First-principles data

According to r2SCAN, Ge₅Se₆ (space group C2/m) has an unscreened free-carrier plasma energy ħω_p of 2.92 eV, a smallest principal value of unscreened ħω_p of 2.73 eV, a lowest plasmon energy of 18.30 eV, an α_s (opaque sample) of 48 %, a luminous transmittance T_lum for a 10 nm thin film of 15 % and a hyperbolic bandwidth of 0.00 eV.

At the r2SCAN level, Zr2Ni2Ge (space group C2/c) shows an unscreened free-carrier plasma energy ħω_p of 2.85 eV, a smallest principal value of unscreened ħω_p of 2.49 eV, a lowest plasmon energy of 16.63 eV, a plasmonic figure of merit −ε′/ε″ at 633 nm of 0.14, an α_s (opaque sample) of 42 % and a luminous transmittance T_lum for a 10 nm thin film of 28 %.

According to r2SCAN, Pd2Zn2In (space group P4/mbm) has an unscreened free-carrier plasma energy ħω_p of 6.78 eV, a smallest principal value of unscreened ħω_p of 6.41 eV, a lowest plasmon energy of 11.78 eV, a plasmonic figure of merit −ε′/ε″ at 633 nm of 0.53, an α_s (opaque sample) of 31 % and a luminous transmittance T_lum for a 10 nm thin film of 27 %.

At the r2SCAN level, Nb₃Al₃N (space group Fd3̄m) shows an unscreened free-carrier plasma energy ħω_p of 2.73 eV, a lowest plasmon energy of 18.87 eV, an α_s (opaque sample) of 46 %, a luminous transmittance T_lum for a 10 nm thin film of 19 % and an average imaginary part of the interband relative permittivity (800–2500 nm) of 25.